Hf$_{2}$TiSe$_{4}$S$_{2}$ in C2/m | HSE06+D3(BJ) (remark: doubtful: it includes the strain energy of another functional's geometry) | E$_{form}$ -1.54 eV atom⁻¹
Hf$_{2}$PNSe in P2$_{1}$/m | r2SCAN+rVV10 | E$_{form}$ -1.54 eV atom⁻¹
CaCuP$_{2}$O$_{7}$ in P2$_{1}$/c | r2SCAN+rVV10 | E$_{form}$ -2.46 eV atom⁻¹
BaB$_{2}$GeO$_{6}$ in R-3 | SevenNet-l3i5 (machine-learned potential) | E$_{form}$ -2.37 eV atom⁻¹
SrTiF$_{6}$ in Fm-3m | LAK (remark: doubtful: it includes the strain energy of another functional's geometry) | E$_{form}$ -3.97 eV atom⁻¹
Mg$_{5}$Zn in Amm2 | BLYP | E$_{form}$ -0.01 eV atom⁻¹
SnSi4C5 in Imm2 | r2SCAN | E$_{form}$ -0.08 eV atom⁻¹
Ca3SnTe4 in Cmmm | r2SCAN+rVV10 | E$_{form}$ -1.49 eV atom⁻¹
BiSnS2Cl in C2/m | r2SCAN+rVV10 | E$_{form}$ -0.65 eV atom⁻¹
La$_{8}$As$_{3}$NS$_{3}$ in R-3m | r2SCAN+rVV10 | E$_{form}$ -1.88 eV atom⁻¹
Li3Ni2Fe2O8 in P-1 | r2SCAN+U | E$_{form}$ -1.56 eV atom⁻¹
TlCu$_{3}$Al$_{4}$O$_{12}$ in Im-3 | r2SCAN | E$_{form}$ -1.95 eV atom⁻¹
Zn2CoWO6 in #146 | r2SCAN+U | E$_{form}$ -1.80 eV atom⁻¹
PtAu$_{5}$ in C2/m | r2SCAN | E$_{form}$ 0.01 eV atom⁻¹
Mg$_{17}$Zn$_{11}$Si in Cm | r2SCAN | E$_{form}$ -0.06 eV atom⁻¹
CoPt$_{8}$ in I4/mmm | r2SCAN | E$_{form}$ -0.08 eV atom⁻¹
ScPd$_{7}$ in Fm-3m | r2SCAN | E$_{form}$ -0.45 eV atom⁻¹
Mg$_{6}$Ag$_{10}$Ga in P-31m | r2SCAN | E$_{form}$ -0.09 eV atom⁻¹
NaAg$_{2}$ScBr$_{6}$ in R3 | r2SCAN+rVV10 | E$_{form}$ -1.29 eV atom⁻¹
Cr$_{2}$B$_{3}$ in Cmcm | r2SCAN (remark: doubtful: it includes the strain energy of another functional's geometry) | E$_{form}$ -0.31 eV atom⁻¹
RbK2NbSe4 in I-42m | HSEsol | E$_{form}$ -1.20 eV atom⁻¹
Pd$_{5}$Sn$_{7}$ in I4mm | optB88-vdW (remark: doubtful: it includes the strain energy of another functional's geometry) | E$_{form}$ -0.22 eV atom⁻¹
CGe$_{2}$Si$_{5}$ in P3m1 | r2SCAN | E$_{form}$ 0.31 eV atom⁻¹
MgZrPt$_{4}$Zn$_{2}$ in P4/mmm | r2SCAN | E$_{form}$ -0.84 eV atom⁻¹